Simulation summary

LiGa(SeO3)2 [I-42d] by r2SCAN → mean Bader charge on lithium atoms 0.91 e, mean Bader charge on gallium atoms 2.07 e, mean Bader charge on selenium atoms 2.09 e, mean Bader charge on oxygen atoms -1.19 e
Cu3NbTe2Se2 [Cmm2] by r2SCAN+rVV10 → mean Bader charge on copper atoms 0.24 e, mean Bader charge on niobium atoms 1.41 e, mean Bader charge on tellurium atoms -0.39 e, mean Bader charge on selenium atoms -0.67 e
SrLa4Te5 [I4/mmm] by r2SCAN+rVV10 → mean Bader charge on strontium atoms 1.42 e, mean Bader charge on lanthanum atoms 1.51 e, mean Bader charge on tellurium atoms -1.49 e
K5BaNbAs4 [Cc] by r2SCAN+rVV10 → mean Bader charge on potassium atoms 0.75 e, mean Bader charge on barium atoms 1.31 e, mean Bader charge on niobium atoms 1.31 e, mean Bader charge on arsenic atoms -1.59 e
Ge5F12 [P2_1/c] by r2SCAN+rVV10 → mean Bader charge on germanium atoms 1.80 e, mean Bader charge on fluorine atoms -0.75 e
Zr2Mn17 [Cm] by r2SCAN → mean Bader charge on zirconium atoms 1.42 e, mean Bader charge on manganese atoms -0.17 e
KErO2 [R-3m] by r2SCAN → mean Bader charge on potassium atoms 0.81 e, mean Bader charge on erbium atoms 2.12 e, mean Bader charge on oxygen atoms -1.46 e
C14H20N2NaO2P [Cc] by r2SCAN+rVV10 → mean Bader charge on sodium atoms 0.88 e, mean Bader charge on carbon atoms 0.18 e, mean Bader charge on phosphorus atoms 1.62 e, mean Bader charge on oxygen atoms -1.12 e, mean Bader charge on nitrogen atoms -1.65 e, mean Bader charge on hydrogen atoms 0.03 e
YMgPd2 [P4/mmm] by r2SCAN → mean Bader charge on yttrium atoms 1.64 e, mean Bader charge on magnesium atoms 1.56 e, mean Bader charge on palladium atoms -1.60 e
V5CoIr4 [P4/mmm] by r2SCAN → mean Bader charge on vanadium atoms 1.14 e, mean Bader charge on cobalt atoms -0.84 e, mean Bader charge on iridium atoms -1.22 e
HfTa2P [Cmcm] by r2SCAN → mean Bader charge on hafnium atoms 1.28 e, mean Bader charge on tantalum atoms 0.28 e, mean Bader charge on phosphorus atoms -1.85 e
NiMnTe [F-43m] by r2SCAN → mean Bader charge on nickel atoms -0.35 e, mean Bader charge on manganese atoms 0.87 e, mean Bader charge on tellurium atoms -0.52 e
Cs2Pa2USe6 [C2/m] by r2SCAN+rVV10 → mean Bader charge on cesium atoms 0.80 e, mean Bader charge on protactinium atoms 1.99 e, mean Bader charge on uranium atoms 1.83 e, mean Bader charge on selenium atoms -1.24 e
Cs3CdI5 [Pnma] by r2SCAN+rVV10 → mean Bader charge on cesium atoms 0.83 e, mean Bader charge on cadmium atoms 0.79 e, mean Bader charge on iodine atoms -0.65 e
Cr2Pd9Au [P4/mmm] by r2SCAN → mean Bader charge on chromium atoms 1.04 e, mean Bader charge on palladium atoms -0.21 e, mean Bader charge on gold atoms -0.18 e
La4GeSb2Se [P2/m] by r2SCAN+rVV10 → mean Bader charge on lanthanum atoms 1.58 e, mean Bader charge on germanium atoms -1.78 e, mean Bader charge on antimony atoms -1.58 e, mean Bader charge on selenium atoms -1.39 e